compound, space group, method, result
CsCdClI2, Pmmm, PET-OMat-S (machine-learned potential), cell volume V 196.2 Å³; number of formula units Z 1
MgCd3TeS2Se, Pm, PET-MAD-S 1.6 (machine-learned potential), cell volume V 223.1 Å³; number of formula units Z 1
gray elemental selenium, -, rev-vdW-DF2, cell volume V 77.59 Å³; number of atoms in the cell 3; volume per atom 25.86 Å³
LiC6, P6/mmm, PET-OMat-S (machine-learned potential), conventional cell volume (7 atoms) 60.73 Å³
BaPtZn2Ga, I4mm, MS0, conventional cell volume 212.6 Å³; number of atoms in the cell 10
LaCuAl3, Fmm2, HISS, cell volume 392.3 Å³; number of formula units Z 4
InSc3Ag2, P4/mmm, PET-MAD-S 1.6 (machine-learned potential), cell volume V 124.6 Å³; number of atoms in the cell 6; volume per atom 20.77 Å³
Ge4SeS3, Pm-3m, PET-MAD-S 1.6 (machine-learned potential), unit-cell volume 164.5 Å³; number of formula units Z 1; volume per atom 20.56 Å³
zinc blende mercury(II) selenide, F-43m, revTPSS, unit cell volume (Z = 4) 237.9 Å³; volume per atom 29.74 Å³
In4AsPSb2, I-4, SG4, volume of the conventional unit cell 485.3 Å³; number of atoms in the cell 16; volume per atom 30.33 Å³
MnPd2Pt, P4/mmm, HISS, conventional cell volume 60.39 Å³; number of atoms in the cell 4
Mg2Cd2Zn2SO5, Cm, PBE+D3(BJ), conventional cell volume (Z = 2) 356.4 Å³